DFT results

Within r2SCAN, Yb3Ni2Si2 (R-3m) is found to have a density of 7.63 g/cm^3, an energy relative to competing phases of 36 meV/atom, an atomization energy per atom of 4.11 eV per atom and an electronic density of states at the Fermi level N(E_F) of 1.25 per eV per atom.

KLiPdS2 (C2/m) was studied in r²SCAN+rVV10, where its volume per atom equals 20.6 Å^3/atom.

LiZnSb (F-43m) was studied in the RPA on formation and cohesion (on PBEsol's orbitals), where its atomisation energy per atom within the random phase approximation (RPA) equals 2.19 eV per atom and its E_f (RPA) equals -0.44 eV per atom.

Within SevenNet-l3i5+D3(BJ) (machine-learned potential), a 2D form of Ga2SeS (C2/m) (thickness of 2 layers) is found to have an energy of cleavage of 0.31 J/m2.

KSnF3 (Pmmn) was studied in r²SCAN+rVV10, where its density equals 3.78 g/cm^3, its energy relative to competing phases equals 8 meV/atom and its atomization energy per atom equals 4.15 eV per atom.

Zr6SiBi2 (P-62m) was studied in PBE, where its enthalpy of formation equals -0.53 eV per atom.

Within PBE, the hexagonal CsCdBr3 (10-10) surface (6.8 Å thick film) is found to have a surface electron affinity of 2.62 eV.

Within PBE+D3(BJ), Ge5Sn2C5 (Pm) is found to have an enthalpy of formation of 0.70 eV per atom.

FeSi-type PtAl (external pressure of 2.5 GPa) was studied in PET-OMAD-S (machine-learned potential), where its aggregate compressional wave velocity V_P equals 4.775 km s⁻¹, its v_t (polycrystal) equals 2.404 km s⁻¹ and its Θ_D (elastic) equals 331.3 K.

Within PBEsol, InGaPAs (P3m1) is found to have an enthalpy of formation of -0.25 eV per atom.

Nb3Co5B2 (P4/mbm) was studied in r2SCAN, where its density equals 8.54 g/cm^3, its energy relative to competing phases equals 56 meV/atom, its atomization energy per atom equals 5.84 eV per atom and its electronic density of states at the Fermi level N(E_F) equals 0.57 per eV per atom.

AgBiF4 (P4/mmm) was studied in r2SCAN, where its density equals 7.16 g/cm^3 and its atomization energy per atom equals 3.56 eV per atom.